Simulation summary

Compound  Space group  Method  Result
cubic Y-Ag-Cu-In compound YAgCuIn  #216  r²SCAN  unit cell volume 313.0 Å³; number of formula units Z 4; volume per atom 19.56 Å³
monoclinic potassium lanthanum tin selenide (KLaSnSe4)  #4  r²SCAN+rVV10  unit cell volume 436.7 Å³; number of atoms in the cell 14
monoclinic ScZr2Po4Te2  #12  r²SCAN+rVV10  unit cell volume (18 atoms) 580.0 Å³; volume per atom 32.22 Å³
rhombohedral HfZr3SiO10  #160  SevenNet-0 (machine-learned potential)  unit cell volume (hexagonal axes) 479.5 Å³; number of formula units Z 3
monoclinic KGdP2O7  #5  r²SCAN  unit cell volume (22 atoms) 311.1 Å³; volume per atom 14.14 Å³
orthorhombic radium strontium palladium oxide (RaSr2PdO5)  #71  r²SCAN  unit cell volume (Z = 2) 282.0 Å³; volume per atom 15.67 Å³
LiF·2H2O  I-42d  r²SCAN+rVV10  unit cell volume 272.0 Å³; number of atoms in the cell 32; volume per atom 8.500 Å³
Mg2Co3Ga9  Cmcm  GGA-PBE  unit cell volume 860.2 Å³; number of formula units Z 4
orthorhombic Bi2TeS2  #62  r²SCAN+D4  unit cell volume 569.4 Å³; number of formula units Z 4; volume per atom 28.47 Å³
monoclinic Ge2SiAs3  #12  r²SCAN+rVV10  unit cell volume 561.6 Å³; number of atoms in the cell 24; volume per atom 23.40 Å³
trigonal strontium osmium oxide (SrOs2O6)  #162  GGA-PBEsol  unit cell volume 123.7 Å³; number of atoms in the cell 9
monoclinic CsNa2TaSe3O  #8  PET-OMat-S (machine-learned potential)  unit cell volume (16 atoms) 487.4 Å³
hexagonal titanium manganese gallium germanide (TiMn6Ga2Ge4)  #191  GGA-PBE  unit cell volume (Z = 1) 182.4 Å³
orthorhombic Pt-Ni-Al compound Pt2NiAl  #65  r²SCAN  unit cell volume (Z = 2) 108.6 Å³
rhombohedral CuGaGe2O6  #146  HSE  unit cell volume (hexagonal axes, 30 atoms) 292.5 Å³
cubic cobalt selenide (Co5Se8)  #216  GGA-PBEsol  unit cell volume 901.9 Å³; number of atoms in the cell 52
delta-dinickel silicide  -  LDA  unit cell volume (Z = 4) 123.8 Å³
cubic potassium lead neptunium oxide (K4PbNp3O12)  #229  r²SCAN+U  unit cell volume (Z = 2) 648.4 Å³
orthorhombic magnesium zinc oxide (Mg2ZnO3)  #71  HSE  unit cell volume (Z = 2) 126.7 Å³; volume per atom 10.55 Å³
orthorhombic Ta-Pd compound Ta5Pd  #65  TM  unit cell volume (12 atoms) 207.3 Å³
hexagonal gadolinium nickel silicide (Gd2Ni3Si)  #194  r²SCAN+rVV10  unit cell volume (Z = 2) 185.5 Å³; volume per atom 15.46 Å³
In3PAsSb  Imm2  r²SCAN+rVV10  unit cell volume (Z = 2) 351.0 Å³; volume per atom 29.25 Å³
monoclinic Mn4Pd8MgInBi2  #12  r²SCAN  unit cell volume 538.8 Å³; number of formula units Z 2
BiMnO3  Pnma  r²SCAN+U+rVV10  unit cell volume 240.6 Å³; number of formula units Z 4
Mg3La2Ag  Pmm2  PET-OMAD-S (machine-learned potential)  unit cell volume (Z = 1) 155.8 Å³
cubic Nb-Al-Sn compound Nb6AlSn  #200  r²SCAN+rVV10  unit cell volume 145.2 Å³; number of formula units Z 1
tetragonal Co-Ni-Be compound CoNi2Be5  #123  r²SCAN  unit cell volume (8 atoms) 67.44 Å³
TaMn7Ni8As8  R3m  r²SCAN  unit cell volume (hexagonal axes, Z = 3) 1078 Å³
orthorhombic Sr-Ru-Ga compound SrRu2Ga5  #71  r²SCAN  unit cell volume (Z = 2) 297.6 Å³
orthorhombic ThCr2GeC  #63  GGA-PBEsol  unit cell volume 300.4 Å³; number of formula units Z 4; volume per atom 15.02 Å³
monoclinic Ag2CdSiSeTe3  #8  GGA-PBEsol  unit cell volume (16 atoms) 464.1 Å³
monoclinic Y-In-Ga compound Y3In2Ga2  #12  r²SCAN  unit cell volume (14 atoms) 349.4 Å³